DFT results

formula, symmetry, theory, remark, result
monoclinic NiPdIr2Si4, Pm, SevenNet-0 (machine-learned potential), doubtful: it relaxed to a cell whose proportions differ from the given one's by over 8%, unit cell volume (Z = 1) 110.5 Å³
tetragonal CdCaF4, P4/mmm, DFT (r2SCAN), -, unit cell volume (6 atoms) 80.01 Å³; volume per atom 13.33 Å³
rhombohedral CoFe3HfLu, R3m, DFT (r2SCAN), -, unit cell volume (hexagonal axes) 267.8 Å³; number of atoms in the cell 18
orthorhombic ZnHgMgSe3, Imm2, DFT (LDA), -, unit cell volume 304.3 Å³; number of formula units Z 2
orthorhombic Cu2PdTi2, Immm, DFT (r2SCAN), -, unit cell volume (10 atoms) 141.2 Å³; volume per atom 14.12 Å³
Ca2CrReO6, R-3, r2SCAN+rVV10, -, "unit cell volume (hexagonal axes, 30 atoms) 333.9 Å³"
pyrochlore Zr2Lu2O7, -, DFT (LDA), -, unit cell volume (88 atoms) 1084 Å³; volume per atom 12.32 Å³
tetragonal SnIr2Sr2Si, P4mm, hybrid DFT (HSE06), doubtful: it relaxed to a cell whose proportions differ from the given one's by over 8%, unit cell volume 152.1 Å³; number of atoms in the cell 6